Computed values

formula & space group & method & remark & result \\
\hline
InNiRh2C & P4/mmm, No. 123 & PBEsol & - & unit cell volume 63.52 Å³; number of formula units Z 1 \\
CdHgSe2 & P-4m2 & PET-OMat-S (machine-learned potential) & - & unit cell volume 121.5 Å³; number of formula units Z 1 \\
MoZrHfN3 & P3m1, No. 156 & r2SCAN+SOC & - & unit cell volume 136.4 Å³; number of formula units Z 2 \\
InGa2Al2Sb5 & Imm2 & MACE-MPA-0 (machine-learned potential) & - & unit cell volume (20 atoms) 619.8 Å³; volume per atom 30.99 Å³ \\
LuLa6Se8 & Fm-3m, No. 225 & MS-PBEl & - & unit cell volume (60 atoms) 1779 Å³; volume per atom 29.66 Å³ \\
Au2Mg3Y & Pmc21, No. 26 & r2SCAN & - & unit cell volume 255.5 Å³; number of atoms in the cell 12 \\
W2NbTiC3 & Cm, No. 8 & PET-OMat-S (machine-learned potential) & - & unit cell volume (14 atoms) 164.8 Å³ \\
RuLi3 & P63/mmc, No. 194 & r2SCAN & doubtful & unit cell volume 111.4 Å³; number of atoms in the cell 8 \\
CdLa2SiO6 & R-3 & PBEsol & - & unit cell volume (hexagonal axes) 365.5 Å³; number of formula units Z 3 \\
MgPd4Au4 & I4/mmm & r2SCAN & - & unit cell volume (Z = 2) 290.8 Å³ \\
Cu4OF5 & P2/c & r2SCAN+U & - & unit cell volume (Z = 2) 230.6 Å³; volume per atom 11.53 Å³ \\
Tm2BaS4 & Pnma, No. 62 & r2SCAN+rVV10 & - & unit cell volume 688.5 Å³; number of formula units Z 4 \\
Bi4RhTe & C2/c, No. 15 & r2SCAN+rVV10 & - & unit cell volume (Z = 4) 697.2 Å³ \\
Zn2Hg3Te5 & R3m, No. 160 & PBEsol & - & unit cell volume (hexagonal axes) 953.6 Å³; number of formula units Z 3 \\
ordered CdSn0.5Si0.5As2 & I-4, No. 82 & r2SCAN & - & unit cell volume (16 atoms) 417.4 Å³; volume per atom 26.09 Å³ \\
VLaO3 & Imma, No. 74 & HSE06 & - & unit cell volume 239.9 Å³; number of atoms in the cell 20 \\
FeAgLi2O4 & I-4m2, No. 119 & r2SCAN+U & - & unit cell volume (Z = 2) 153.4 Å³ \\
hexagonal VB2 & - & SCAN & - & unit cell volume (Z = 1) 23.27 Å³ \\
BN & P-6m2, No. 187 & LDA & - & unit cell volume 34.41 Å³; number of atoms in the cell 4; volume per atom 8.603 Å³ \\
WFeSr2O6 & P21, No. 4 & r2SCAN+U & - & unit cell volume (20 atoms) 259.8 Å³ \\
NaK2AgO2 & I4/mmm & r2SCAN & - & unit cell volume 254.1 Å³; number of atoms in the cell 12; volume per atom 21.17 Å³ \\
RbPaF6 & P-31c & r2SCAN & - & unit cell volume (16 atoms) 351.5 Å³ \\
TiMoCo3Al3 & P-4m2 & PET-OMat-S (machine-learned potential) & - & unit cell volume 105.1 Å³; number of atoms in the cell 8 \\
IrV & Cmmm, No. 65 & r2SCAN & - & unit cell volume 219.0 Å³; number of formula units Z 8 \\